Calculated properties

r2SCAN meta-GGA predicts that TaNbB4 (No. 191) has a volume of the unit cell (6 atoms) of 55.04 Å³.
SevenNet-0 (machine-learned potential) gives tetragonal Cr2B a cell volume V (Z = 4) of 112.7 Å³.
DFT (PBEsol) predicts that BaMgGa3 (I-4m2) has a cell volume (Z = 2) of 230.1 Å³ and a volume per atom of 23.01 Å³.
MACE-MPA-0 (machine-learned potential) predicts that SnCSe4 (No. 12) has a conventional cell volume (24 atoms) of 668.0 Å³.
r2SCAN meta-GGA predicts that In2O3 (C2/m) has a unit cell volume of 369.5 Å³ and a number of formula units Z of 6.
MACE-MPA-0+D3(BJ) (machine-learned potential) predicts that anatase TiO2 (No. 141) has a unit cell volume (12 atoms) of 139.0 Å³.
DFT (PBE) gives Cd3BiO8 (R-3m) a volume of the unit cell (hexagonal axes, 36 atoms) of 648.7 Å³.
vdW-DF2 predicts that GaInN2 (No. 166) has a volume of the unit cell (hexagonal axes) of 151.9 Å³ and a number of formula units Z of 3.
r2SCAN meta-GGA gives Mg6Ni3Ru (No. 155) a volume of the conventional unit cell (hexagonal axes, Z = 6) of 948.6 Å³ and a volume per atom of 15.81 Å³.
r2SCAN+U gives Y16Ni15AlO55F (No. 160) a cell volume (hexagonal axes) of 2838 Å³, a number of atoms in the cell of 264 and a volume per atom of 10.75 Å³.
PET-MAD-S 1.6 (machine-learned potential) predicts that Ga2Al3As5 (No. 160) has a cell volume (hexagonal axes) of 686.3 Å³ and a number of formula units Z of 3.
GFN1-xTB (tight binding) predicts that Si2C3 (Imm2) has a volume of the unit cell (20 atoms) of 209.4 Å³.
r2SCAN meta-GGA gives Mo4AlGeC2 (Amm2) a volume of the conventional unit cell (16 atoms) of 212.3 Å³.
MACE-MPA-0 (machine-learned potential) gives Hf2W3N5 (No. 166) a unit cell volume (hexagonal axes, Z = 3) of 327.7 Å³.
r2SCAN meta-GGA predicts that NaAu4Cd2 (No. 139) has a unit cell volume (Z = 2) of 279.4 Å³ and a volume per atom of 19.96 Å³.
r2SCAN+rVV10 gives Rb2GeSe3 (No. 12) a unit cell volume (24 atoms) of 805.0 Å³.